{"formula": "Sr4Hf4O11", "sg": "Amm2", "xc": "r2SCAN", "reflectance at 589 nm [%]": 12.60, "refractive index at 589 nm": 2.055, "extinction coefficient at 589 nm": 0.268, "refractive index at 193 nm": 2.420, "extinction coefficient at 193 nm": 0.802}
{"formula": "monoclinic As₂BIn₂P", "sg": "Pm", "xc": "PBEsol", "reflectance at 589 nm [%]": 42.66, "refractive index at 589 nm": 4.021, "extinction coefficient at 589 nm": 1.685, "refractive index at 193 nm": 1.208, "extinction coefficient at 193 nm": 2.399}
{"formula": "tetragonal FePPd", "sg": "P4/nmm", "xc": "r2SCAN-L", "reflectance at 589 nm [%]": 47.26, "refractive index at 589 nm": 3.358, "extinction coefficient at 589 nm": 2.545, "refractive index at 193 nm": 1.987, "extinction coefficient at 193 nm": 1.520}
{"formula": "tetragonal AlCr₂", "sg": "I4/mcm", "xc": "PBEsol", "reflectance at 589 nm [%]": 59.30, "refractive index at 589 nm": 3.923, "extinction coefficient at 589 nm": 3.784, "refractive index at 193 nm": 1.982, "extinction coefficient at 193 nm": 2.195}
{"formula": "rhombohedral Mn₃O₆W", "sg": "R3̄", "xc": "PBEsol", "remark": "not the ground state; doubtful: two programs disagree under PBEsol", "reflectance at 589 nm [%]": 14.37, "extinction coefficient at 589 nm": 0.761, "extinction coefficient at 193 nm": 1.242}
{"formula": "monoclinic C₂Ge₃Si₃", "sg": "Pm", "xc": "r2SCAN", "reflectance at 589 nm [%]": 36.98, "refractive index at 589 nm": 4.013, "extinction coefficient at 589 nm": 0.584, "refractive index at 193 nm": 1.521, "extinction coefficient at 193 nm": 2.891}
{"formula": "hexagonal AgCu₂InPd₂", "sg": "P6̄m2", "xc": "r2SCAN", "reflectance at 589 nm [%]": 67.04, "refractive index at 589 nm": 1.688, "extinction coefficient at 589 nm": 3.642, "refractive index at 193 nm": 1.356, "extinction coefficient at 193 nm": 1.573}
{"formula": "monoclinic Ni₂SiV", "sg": "P2₁/m", "xc": "r2SCAN", "reflectance at 589 nm [%]": 58.40, "refractive index at 589 nm": 3.563, "extinction coefficient at 589 nm": 3.666, "refractive index at 193 nm": 1.809, "extinction coefficient at 193 nm": 1.958}
{"formula": "Ir2Co2SiGe", "sg": "P4/nmm", "case": "2 + 2 superlattice", "xc": "r2SCAN", "remark": "doubtful: the cells may be in different spin or electronic states, so their differences needn't come from the stated change", "reflectance at 589 nm [%]": 54.19, "refractive index at 589 nm": 3.605, "extinction coefficient at 589 nm": 3.204, "refractive index at 193 nm": 1.957, "extinction coefficient at 193 nm": 2.113}
{"formula": "monoclinic HfNb₂O₈Ti", "sg": "P2/m", "xc": "vdW-DF2", "reflectance at 589 nm [%]": 9.050, "refractive index at 589 nm": 1.860, "extinction coefficient at 589 nm": 0.028, "refractive index at 193 nm": 2.112, "extinction coefficient at 193 nm": 0.856}
{"formula": "Pt3Al", "sg": "P4/mbm", "xc": "PBEsol", "reflectance at 589 nm [%]": 59.27, "refractive index at 589 nm": 4.159, "extinction coefficient at 589 nm": 3.773, "refractive index at 193 nm": 1.896, "extinction coefficient at 193 nm": 1.702}
{"formula": "tetragonal Co₈Cu₂TaW", "sg": "P4̄m2", "case": "2 + 2 superlattice", "xc": "r2SCAN", "reflectance at 589 nm [%]": 58.95, "refractive index at 589 nm": 3.220, "extinction coefficient at 589 nm": 3.683, "refractive index at 193 nm": 0.989, "extinction coefficient at 193 nm": 2.195}
{"formula": "tetragonal Hf₂O₈PbZr", "sg": "P4̄2m", "xc": "HSE06+BSE", "reflectance at 589 nm [%]": 16.46, "refractive index at 589 nm": 2.365}
{"formula": "Lu2Pt2O7", "sg": "Fd-3m", "case": "-3.6% biaxial strain in the (111) plane", "xc": "r2SCAN", "remark": "doubtful: two programs disagree under PBEsol", "reflectance at 589 nm [%]": 22.84}
{"formula": "monoclinic SSe₃TiZr", "sg": "Pm", "xc": "rev-vdW-DF2", "reflectance at 589 nm [%]": 38.13, "refractive index at 589 nm": 2.302, "extinction coefficient at 589 nm": 1.995, "refractive index at 193 nm": 1.369, "extinction coefficient at 193 nm": 1.647}
{"formula": "tetragonal CoPdSi", "sg": "P4/nmm", "xc": "LDA", "reflectance at 589 nm [%]": 47.45, "refractive index at 589 nm": 3.801, "extinction coefficient at 589 nm": 2.426, "refractive index at 193 nm": 1.606, "extinction coefficient at 193 nm": 1.858}